InAl4 (I4/mmm) by PBE → unit cell volume 187.0 Å³, number of formula units Z 2